Within r²SCAN+rVV10 with HSE06 band edges, a Fd-3m C(100)/P213 RuGe(100) heterostructure is found to have a valence band offset E_v(film) − E_v(substrate) of -0.16 eV and a conduction band offset E_c(film) − E_c(substrate) of 4.59 eV. Within r²SCAN+rVV10 with HSE06 band edges, a C2221 BaNb2O6(010)/Pnnm FeP2(010) heterostructure is found to have a valence band offset E_v(film) − E_v(substrate) of -2.93 eV and a conduction band offset E_c(film) − E_c(substrate) of -0.206 eV. a Fdd2 Sr3As4(010)/F-43m GaAs(110) heterostructure was studied in r²SCAN+rVV10 with HSE06 band edges, where its valence band offset E_v(film) − E_v(substrate) equals 0.00968 eV and its conduction band offset E_c(film) − E_c(substrate) equals -0.166 eV. Within r²SCAN+rVV10 with HSE06 band edges, I-42d CuGaTe2(110) on P4/nmm LaOF(100) is found to have a valence band offset E_v(film) − E_v(substrate) of 3.40 eV and a conduction band offset E_c(film) − E_c(substrate) of -1.79 eV. a R-3m Bi2Te2Se(0001)/Pnma MoO3(100) heterostructure was studied in r²SCAN+rVV10 with HSE06 band edges, where its valence band offset E_v(film) − E_v(substrate) equals 3.01 eV. a P63mc ZnS(0001)A [4H polytype]/P41212 TeO2(110) heterostructure was studied in r²SCAN+rVV10 with HSE06 band edges, where its valence band offset E_v(film) − E_v(substrate) equals -0.40 eV and its conduction band offset E_c(film) − E_c(substrate) equals -1.08 eV. Within r²SCAN+rVV10 with HSE06 band edges, a Pnma SrZrO3(001)/Pmc21 ScAlN2(010) [wurtzite (10-10)] heterostructure is found to have a valence band offset E_v(film) − E_v(substrate) of -1.87 eV and a conduction band offset E_c(film) − E_c(substrate) of -0.78 eV. Within r²SCAN+rVV10 with HSE06 band edges, a R-3c Ga2O3(10-11)/I4/mmm BaO2(001) heterostructure is found to have a valence band offset E_v(film) − E_v(substrate) of -1.68 eV and a conduction band offset E_c(film) − E_c(substrate) of -0.90 eV. Within r²SCAN+rVV10 with HSE06 band edges, a Cmc21 Al4CO4(110)/Pmc21 AlGaN2(010) [wurtzite (10-10)] heterostructure is found to have a valence band offset E_v(film) − E_v(substrate) of 0.56 eV and a conduction band offset E_c(film) − E_c(substrate) of 1.38 eV. Within r²SCAN+rVV10 with HSE06 band edges, Pnma Na2S5(110) on Pm-3m BaSnO3(110) is found to have a valence band offset E_v(film) − E_v(substrate) of 1.79 eV and a conduction band offset E_c(film) − E_c(substrate) of 1.99 eV. a P63/mmc MoS2(0001)/Fm-3m Be2C(111) heterostructure was studied in r²SCAN+rVV10 with HSE06 band edges, where its valence band offset E_v(film) − E_v(substrate) equals -0.547 eV and its conduction band offset E_c(film) − E_c(substrate) equals -1.01 eV. a P4mm BaTiO3(100)/P21/c Ag2SiS3(001) heterostructure was studied in r²SCAN+rVV10 with HSE06 band edges, where its valence band offset E_v(film) − E_v(substrate) equals -1.91 eV and its conduction band offset E_c(film) − E_c(substrate) equals -1.13 eV.